Calculated properties

Y4Sb2S3 [P-3m1, No. 164] was studied in rVV10, where its energy of formation equals -1.63 eV per atom.
Within r²SCAN+rVV10, Bi3SbTe6 [R-3m] is found to have an energy of formation of -0.24 eV per atom.